Compound, Space group, System, Method, Result, measured
Na3Cu7S7, R3m, -, "PET-MAD, harmonic (on a structure that the potential relaxed and DFT didn't)", "upper-to-lower edge frequency ratio of the lowest phonon band gap (machine-learning potential, 1 if no gap) 1.11; ZPE (MLIP) 34.2 meV atom⁻¹; S_vib (298 K, MLIP) 547 J/(mol K); MLIP harmonic CV(298 K) 393 J/(mol K)", -
rhombohedral germanium(II) telluride (GeTe), -, 3 GPa, DFT (PBEsol), lowest Γ-point phonon frequency excluding acoustic modes (imaginary reported as negative) 65.64 cm-1; average linear CTE at room temperature 11.13 ppm/K; basal-plane linear expansion coefficient α⊥ at room temperature 13.91 ppm/K; CTE ∥ c at room temperature 5.587 ppm/K; heat-capacity-weighted average of the mode Grüneisen parameters at room temperature 1.220; constant-pressure heat capacity at room temperature 49.22 J/(mol K), "GeTe (R3m) at ambient pressure: linear thermal expansion coefficient 23 10⁻⁶/K (298 K), heat capacity 52.51 J/(mol K) (298 K)"